We ran DFT-r2SCAN on SrNiAl₂ (Cmcm, no. 63) and found that its net spin moment is 0.00 Bohr magnetons per atom.
When HfPd₆Cu₅ (Cmmm, no. 65) is calculated with DFT-r2SCAN, the plasma frequency ω_p is 4.64 eV, the Fermi-surface rms average of v_F is 5.96 ×10⁵ m/s, the ρλ is 14.7 ×10⁻¹⁶ Ω m², the minimum plasma frequency is 4.13 eV, the Drude plasma energy (maximum over directions) is 4.93 eV and the product of resistivity and electron mean free path along the most favourable axis is 13.3 ×10⁻¹⁶ Ω m².
When Rb3PuF7 (Cm) is calculated with r2SCAN+U, the E_VBM − E_VBM(opposite spin) is 1.33 eV and the E_CBM(opposite spin) − E_CBM is 1.02 eV.
We ran r2SCAN+U on Y2MgVO6 (C2/m) and found that its density-of-states mass of conduction electrons is 6.0 mₑ, its conduction-band effective DOS at 300 K is 3.7e+20 cm⁻³, its energy offset of the next same-spin conduction band is 0.07 eV, its hole effective mass m_p* is 18 mₑ, its hole density-of-states effective mass is 18 mₑ and its effective density of states for holes at T = 300 K is 1.9e+21 cm⁻³.
We ran DFT-r2SCAN on a Ca₂Pd₃Ge(101̄1) slab (R3̄m, no. 166) (terminated by half a plane of Pd, with Ca beneath) and found that its directionally averaged tensile surface stress is 2.2 N/m.
When LuScCCl₂ (P2/m, no. 10) is calculated with MS-PBEl, the calculated VBM–CBM gap is 0.91 eV.
We ran DFT-r2SCAN on a Sr₄Zn₃Ge(001) slab (Pmm2, no. 25) (remark: on the second side of (001), next to Sr and Zn) and found that its kinetic barrier to dissociative adsorption of N₂ gas with the r2SCAN meta-GGA is 0.45 eV and its r2SCAN dissociative adsorption energy of N₂ (adjacent fragments) is -1.64 eV.
When Fe₃GaSi₂ (P6/mmm, no. 191) is calculated with Meep, on r2SCAN, the WGP ER (λ = 365 nm) is 24.3 dB and the wire-grid transmission for the passed polarisation at 365 nm is 66 %.
When CdMgSSe (R3m, no. 160) is calculated with DFT-r2SCAN, the lowest zone-centre optic mode frequency (negative when imaginary) is 30.88 cm⁻¹.
We ran r2SCAN+rVV10 on magnesium formate dihydrate (C₂H₆MgO₆) (P2₁/c, no. 14) and found that its distance to the convex hull is 77 meV per atom, its E_coh is 4.54 eV atom⁻¹ and its crystallographic density D_x is 1.82 g/cm³.
We ran r2SCAN with HSE06 band edges on interstitial H in La3AgSiS7 (P63) and found that its (+/−) defect level above the top of the valence band is 1.60 eV and its (+/−) defect level below the bottom of the conduction band is 1.20 eV.
When SrIrSiO6 (P312) is calculated with r2SCAN shifted to the HSE06 gap, the long-wavelength index of refraction is 2.32, the optical dielectric constant is 5.39, the refractive index at 589 nm is 2.95, the birefringence Δn at long wavelengths is 0.420, the birefringence Δn at 589 nm is 1.503 and the optical absorption edge at 1 μm⁻¹ (direct transitions only) is 1.71 eV.
When the Mössbauer hyperfine parameters of 99Ru in Ru₂GeSb (Pmc2₁, no. 26) is calculated with DFT-r2SCAN, the mean isomer shift δ with respect to metallic ruthenium is -0.65 mm/s.
We ran DFT-r2SCAN on RbK₂PaF₈ (I4̄m2, no. 119) and found that its electric field gradient V_zz at Rb is -3.44 ×10²¹ V/m², its EFG asymmetry parameter η at the Rb site is 0.00, its modulus of the rubidium nuclear quadrupole coupling e²Qq/h is 11.1 MHz, its highest Rb NQR frequency is 5.54 MHz, its electric field gradient V_zz at Pa is 1.31 ×10²¹ V/m² and its EFG asymmetry parameter η at the Pa site is 0.00.
When zincblende beryllium oxide is calculated with r2SCAN + spin-orbit coupling, the valence-band spin-orbit splitting Δ_SO is 0.037 eV, the VB spin splitting is 0.00 meV and the conduction-band spin splitting is 0.00 meV.
When Zr₈O₂N₃ (R3̄m, no. 166) (temperature: 300) is calculated with Boltzmann equation in r2SCAN, the ⟨Γ/ω⟩ (phonon BTE, r2SCAN, 300 K) is 0.50 % and the coherence fraction κ_C/(κ_P + κ_C) at 300 K from r2SCAN BTE calculations is 1.00 %.